Ca₂CuIn (No. 123), on the lattice of Ca2AgIn; r²SCAN-L (remark: doubtful); mean Fermi velocity ⟨vF⟩ 4.827 10⁵ m/s
Ba2AuCu (Fm-3m); r2SCAN (remark: doubtful); mean Fermi velocity ⟨vF⟩ 4.719 10⁵ m/s